We ran r2SCAN on Ce2CuScS5 in Cmc21, orthorhombic and found that its magnetic moment is 0.11 μB/atom.

We ran r²SCAN+rVV10 with HSE06 band edges on I on the Se site (I_Se) in GaSe2 in P1, triclinic (site 1a at 0.4 0.49 0.43, in the growth that favours it most) and found that its energy of defect formation with the Fermi level at the gap centre is 1.70 eV.

When Ca6ZrO8 in Fm-3m is calculated with r2SCAN, the frequency of the most intense Raman mode is 336 cm⁻¹, the percent area of the most intense Raman band is 41, the Raman efficiency dS/dΩ of the most intense line is 20 ×10⁻⁹ per cm per sr, the Raman scattering efficiency dS/dΩ summed over all modes is 49 ×10⁻⁹ per cm per sr and the average high-frequency dielectric constant ε∞ is 3.42.

When Li2NpZr2S6 in C2/m, monoclinic is calculated with r2SCAN, the average Bader volume of Li is 3.8 Å3, the average Bader volume of Np is 19.9 Å3, the average Bader volume of Zr is 13.0 Å3 and the average Bader volume of S is 29.2 Å3.

When Pd7AgGa2 in I4/mmm is calculated with r2SCAN, the nearest-neighbour bond length d(Pd–Ga) is 2.48 Å, the nearest-neighbour bond length d(Pd–Ag) is 2.81 Å and the nearest-neighbour Pd–Pd distance is 2.81 Å.

When EuCu2Ge2 in I4/mmm is calculated with r2SCAN (remark: without LO-TO splitting), the highest phonon wavenumber at q = 0 (without LO–TO splitting) is 221 cm⁻¹.

We ran r2SCAN on Pd2In3 in P-3m1, trigonal (remark: metallic, and in good metals electrons carry most of the heat) and found that its carrier thermal conductivity at room temperature according to the Wiedemann–Franz law is 84 W/m-K, its ratio of bulk modulus to shear modulus is 2.42, its longitudinal sound velocity vL is 4.21 km/s, its transverse sound velocity is 2.17 km/s, its Debye sound velocity vD is 2.43 km/s, its TD is 267 K and its minimum lattice thermal conductivity κ_min is 0.65 W/m-K.

When MoSeS in P-6m2, hexagonal is calculated with r²SCAN and r²SCAN+rVV10, the largest electro-optic tensor element rij is 0.18 pm/V, the maximum n³r is 11.2 pm/V and the maximum electro-optic figure of merit n³r/ε (ε along the field) is 0.72 pm/V.

We ran PET-OMat-S (machine-learned potential) on Cu2SiSe3 in Cc, monoclinic (+3% biaxial strain in the (100) plane) and found that its cell volume per atom is 22.2 Å³ per atom.

When a Te self-interstitial (Te_i) in tetradymite-type Bi2Te2Se is calculated with r²SCAN+rVV10 with HSE06 band edges, the E(+/0) - E_VBM is 0.43 eV and the donor ionization energy (+/0) is 0.27 eV.

When Hf2AuP in R-3m, rhombohedral is calculated with r2SCAN, the spectral extent of optical hyperbolicity is 0.00 eV and the mean imaginary part of the interband dielectric function from 800 to 2500 nm is 38.

When NiP in Pbca, orthorhombic is calculated with r2SCAN, the nearest-neighbour bond length d(Ni–P) is 2.23 Å.

When Sc2Ni3Rh3 in Pmmm, orthorhombic is calculated with r2SCAN, the cell volume per atom is 13.8 Å³ per atom.

We ran r2SCAN on W2Ru3Ag3 in Amm2 and found that its volumetric mass density is 13.40 g/cm^3, its mean distance to the closest neighbouring atom is 2.616 Å, its lattice parameter a is 4.479 Å, its b is 5.593 Å, its unit-cell parameter c is 9.841 Å and its ⟨dNN⟩ (Ag site, 12-fold coordination) is 2.816 Å.

We ran r²SCAN shifted to the HSE06 gap on KAgInF6 in C2, monoclinic and found that its long-wavelength refractive index is 1.48, its optical dielectric constant is 2.19, its refractive index at 589 nm is 1.50, its double refraction at long wavelengths is 0.124, its birefringence at 589 nm is 0.146 and its Abbe number is 23.

When interstitial O in ferroelectric LiNbO3 in R3c (in the growth that favours it most) is calculated with r²SCAN with HSE06 band edges (remark: further charges may be stable), the E_form at the VBM (q = +2) is -0.42 eV, the E_form at the VBM (q = +1) is 1.10 eV, the E_form at the VBM (q = 0) is 2.85 eV, the E_form at the VBM (q = -1) is 5.97 eV and the E_form at the VBM (q = -2) is 8.41 eV.

We ran rVV10 on Ga on the Sn site (Ga_Sn) (next to 3 S) in ordered SnS0.5Se0.5 in R3m, rhombohedral (1 in 14) and found that its computed energy separation between the highest filled and lowest empty states is 0.000 eV.

We ran r2SCAN on V6FeIr in Pm-3, cubic and found that its magnitude of the Fe spin magnetic moment with spin-orbit coupling is 1.97 μB.

We ran rev-vdW-DF2 on Li2PdBr6 in R-3, rhombohedral and found that its cell volume per atom is 24.6 Å³ per atom.

We ran MS-PBEl on BaReN3 in Cmcm, orthorhombic and found that its computed band gap is 0.00 eV.

We ran r2SCAN on KPrF4 in Pnma (at 600 K) and found that its ω at 50% κph accumulation (100 nm grains) is 60 cm⁻¹ and its ω at 90% κph accumulation (100 nm grains) is 156 cm⁻¹.

We ran r²SCAN+U on MgSc2MoO6 in P1 and found that its mean Bader charge on magnesium atoms is 1.76 e, its mean Bader charge on scandium atoms is 2.10 e, its mean Bader charge on molybdenum atoms is 2.32 e and its mean Bader charge on oxygen atoms is -1.38 e.

We ran r²SCAN+U on RbV2MoO8 in P-1, triclinic and found that its volumetric mass density is 3.33 g/cm^3.

When Sn2O3 in C2/m, monoclinic (at 300 K) is calculated with r²SCAN+rVV10, the CV/V is 2.09 MJ/(m³ K) and the cubic anharmonic force as a percentage of the harmonic force at classical thermal displacements is 16.

We ran HSE06 on hole transport in NdAgPb in P63mc, hexagonal and found that its S at carrier concentration 1e+18 cm⁻³ and T = 300 K is -17 uV/K, its S at carrier concentration 1e+19 cm⁻³ and T = 300 K is -16 uV/K, its S at carrier concentration 1e+20 cm⁻³ and T = 300 K is -15 uV/K and its S at carrier concentration 1e+21 cm⁻³ and T = 300 K is 7 uV/K.

We ran r²SCAN with HSE06 band edges on Si vacancy in 6H-SiC in P63mc (site 2b at 1/3 2/3 0.17, in the growth that favours it most) and found that its E_form at the VBM (q = -4) is 17.55 eV.

When Y(SeO4)Cl in C2/m, monoclinic is calculated with r²SCAN shifted to the HSE06 gap, the nb(589 nm) is 1.74, the refractive index at 3° from [001] at a wavelength of 589 nm is 1.84 and the refractive index (589 nm, nearly ⊥ bc plane) is 1.87.

We ran LAK on γ-TiAl in P4/mmm (remark: in its own antiferromagnetic order) and found that its magnetic moment is 0.00 μB/atom.

When NiNb6S8 in P-3, trigonal (double counting: fixed, bands: r2scan, kelvin: 600) is calculated with r²SCAN+DMFT at 600 K with a fixed double counting, the spectral weight on magnetic ions normalised to the total at the poorer edge of the DMFT energy gap, assigned 0 if there is no gap or a broad band sets it is 0.00 %.

When Mg3RuGa2 in Immm, orthorhombic is calculated with r2SCAN, the worst-axis resistivity scaling figure of merit ρ0 × λ is 21.0 ×10⁻¹⁶ Ω m².

When Cu3V2O8 in P21/c is calculated with r2SCAN, the elastic constant C46 is -16.0 GPa.

When tetragonal CsReO4 in I41/amd, tetragonal is calculated with r2SCAN, the ab-plane effective electron mass is 2.7 m_e and the electron effective mass along [001] is 8.0 m_e.